DFT results

* La$_2$AsN (space group No. 166): HSEsol (remark: doubtful: it includes the strain energy of another functional's geometry) configurational energy (P4/mmm ordering taken as zero) -246.2 meV per atom
* YHfPt$_6$ intermetallic (space group No. 65), ordered variant in Cmmm: BEEF-vdW (remark: doubtful: it includes the strain energy of another functional's geometry) configurational energy (P4/mmm ordering taken as zero) 6.050 meV per atom